Na₂PtH₄ [I4/mmm, no. 139] by a model fitted to full electron-phonon transport (PBEsol, on bands fitted to HSE06's, with spin-orbit coupling) → best power factor with holes, as a mean over directions, by a model fitted to full matrix elements 2.9 μW/(cm K²)
CsMgH3 [Pm-3m], carriers: holes by a model fitted to full electron-phonon transport (PBEsol, on bands fitted to HSE06's) → best power factor with holes, as a mean over directions, by a model fitted to full matrix elements 33 μW/(cm K²)
chalcopyrite lithium gallium telluride, carriers: holes by a model fitted to full electron-phonon transport (PBEsol, on bands fitted to HSE06's, with spin-orbit coupling) → best power factor with holes, as a mean over directions, by a model fitted to full matrix elements 6.1 μW/(cm K²)